When monoclinic ordered Cd0.5Hg0.25Zn0.25S [Pm] (+3% isotropic strain within the (001) plane) is calculated with r²SCAN, the volume is 24.7 Å³ per atom.

When cubic PdAu [Fd-3m] (2/2 superlattice) is calculated with PET-OMat-S (machine-learned potential), the volume is 16.7 Å³ per atom.

We ran PET-OMat-S (machine-learned potential) on tetragonal TiZnIn2 [P4/mmm] and found that its volume is 19.1 Å³ per atom.

We ran r2SCAN+rVV10 on hexagonal CoSn8 [P-62m] and found that its volume is 24.7 Å³ per atom.

When hexagonal V4CAs3 [P63/mmc] is calculated with r²SCAN, the volume is 13.3 Å³ per atom.

We ran r²SCAN on orthorhombic La2FeIrSi4 [Amm2] and found that its volume is 18.7 Å³ per atom.

When monoclinic Sr4PtI4 [C2/m] is calculated with r2SCAN+rVV10, the volume is 38.8 Å³ per atom.

We ran GGA-PBEsol on monoclinic Zr2S3 [C2/m] and found that its volume is 19.6 Å³ per atom.

We ran r²SCAN on Ti6WCo5 [Immm] and found that its volume is 13.8 Å³ per atom.

When tetragonal Ba2MgAu3Zn4 [P-4m2] is calculated with r²SCAN, the volume is 23.0 Å³ per atom.

We ran GGA-PBEsol on Ca2HfTiSb4 [P2/m] and found that its volume is 26.1 Å³ per atom.

When monoclinic CaCrO2I [C2/m] is calculated with r2SCAN+U, the volume is 20.8 Å³ per atom.